Simulation summary

Calculations on ScZr₂Cu (space group I4/mmm, #139) with DFT-r2SCAN yield a first-neighbor distance r(Sc–Cu) of 2.81 Å, a first-neighbor distance r(Zr–Cu) of 2.85 Å and a NN Zr–Zr separation of 3.16 Å.

With r2SCAN+rVV10, we obtain for NaLiHgSe₂ (space group C2/m, #12) a b-axis electron effective mass of 0.11 m0, an electron m* at 3° relative to [101] of 0.14 m0 and an electron effective mass me* at 22° from c of 0.44 m0.